Q: What does r2SCAN with HSE06 band edges give for the H_i defect in SrSnO3 (strontium stannate) [Imma] (under the most favorable growth conditions for the defect) (remark: The perfect crystal gains by a distortion that a defect or a carrier set off in another calculation, so it is probably unstable at 0 K, and these numbers are for the undistorted form)?
A: The charge-state +1 formation energy (E_F at the VB maximum) is -1.63 eV and the charge-state 0 formation energy (E_F at the VB maximum) is 1.82 eV.

Q: What does r2SCAN + SOC give for mobile holes (h⁺) in SrZrSe3 (strontium zirconium selenide) [Pnma] (remark: The undoped crystal's own electrons and holes change the coefficient by 10 μV/K or more up to 10¹⁸ per cm³ at 600 K and up to 10¹⁹ at 900 K, and the second set's often at heavier doping and lower temperature too. Those values hang on the gap, and on giving electrons and holes the same relaxation time. r2SCAN usually makes a gap too narrow. HSE06 gives these bands a gap of 0.69 eV)?
A: The thermopower at 900 K for a doping level of 1e+18 cm⁻³ is 33 μV/K, the thermopower at 900 K for a doping level of 1e+19 cm⁻³ is 195 μV/K, the thermopower at 900 K for a doping level of 1e+20 cm⁻³ is 189 μV/K and the thermopower at 900 K for a doping level of 1e+21 cm⁻³ is 70 μV/K.

Q: What does r²SCAN give for Ra2Ca(BO3)2 [C2/m]?
A: The boron electric field gradient (V_zz) is 2.65 ×10²¹ V/m², the EFG asymmetry parameter η at the B site is 0.02, the B NQCC (absolute value) is 2.61 MHz and the highest nuclear quadrupole resonance frequency of boron is 1.30 MHz.

Q: What does AM05 give for Zr2MnIn intermetallic [P4/mmm] (at a pressure of 7.5 GPa)?
A: The net magnetic moment μ is 0.7 μB per atom.